formula; space group; system; method; remark; Seebeck coefficient at 900 K (doping 1e+18 per cm³) [μV/K]; Seebeck coefficient at 900 K (doping 1e+19 per cm³) [μV/K]; Seebeck coefficient at 900 K (doping 1e+20 per cm³) [μV/K]; Seebeck coefficient at 900 K (doping 1e+21 per cm³) [μV/K]
Pd2As; Cmc2_1, no. 36; holes in the valence band; r2SCAN+SOC; The undoped crystal's own electrons and holes change the coefficient by 10 μV/K or more up to 10²¹ per cm³ at 300 K, up to 10²¹ at 600 K and up to 10²¹ at 900 K, and the second set's often at heavier doping and lower temperature too. Those values, of which some even have their sign reversed, hang on the overlap, and on giving electrons and holes the same relaxation time. r2SCAN can close a real gap. HSE06 gives these bands no gap; 0; 0; 1; 6
Ba2ZnBiP; P21/m; electrons; r2SCAN+SOC; The undoped crystal's own electrons and holes change the coefficient by 10 μV/K or more up to 10¹⁹ per cm³ at 600 K and up to 10²⁰ at 900 K, and the second set's often at heavier doping and lower temperature too. Those values, of which some even have their sign reversed, hang on the gap, and on giving electrons and holes the same relaxation time. r2SCAN usually makes a gap too narrow. HSE06 gives these bands a gap of 0.64 eV; 95; -91; -304; -132